DFT results

Compound, Symmetry, Method, Resistivity times mean free path along worst axis [×10⁻¹⁶ Ω m²]
Ca₂Cu₃Al, #194, r2SCAN, 21.5